First-principles data

Compound, Space group, Method, Result
Sc2NiPt, P4/mmm, r2SCAN, unscreened plasma energy of the conduction electrons 6.63 eV; lowest bare plasma energy over all polarisations 6.46 eV; position of the lowest plasmon resonance 12.81 eV; localized surface plasmon resonance quality factor −ε_1/ε_2 at 633 nm 0.51; solar absorptance α_s (opaque) 38 %; visible light transmittance of a 10 nm film 50 %
Ag2W2O7 (silver ditungstate), P-1, GW (G0W0 from r2SCAN), quasiparticle weight at the valence band maximum 0.74; quasiparticle weight at the conduction band minimum 0.79